{"formula": "La3Ni4P4O2", "sg": "I4/mmm, no. 139", "xc": "r²SCAN", "K0 [GPa]": 105}
{"formula": "Rb2AgCoO4", "sg": "Amm2, no. 38", "xc": "r2SCAN+U shifted to the HSE06 gap", "refractive index along the a axis at 589 nm": 2.35, "refractive index nb at 589 nm": 1.59, "refractive index for 589 nm light polarised parallel to the c-axis": 2.04}
{"formula": "PdRh2", "sg": "Immm, no. 71", "xc": "MACE-MPA-0 (machine-learned potential)", "mean atomic volume [Å3/atom]": 14.5}
{"formula": "CaLaAuSn", "sg": "F-43m", "xc": "r²SCAN", "absorption cross section per unit volume of a small sphere in water from 400 to 700 nm [μm²/μm³]": 19, "absorption cross section per unit volume of a small sphere in water from 700 to 1350 nm [μm²/μm³]": 6.4}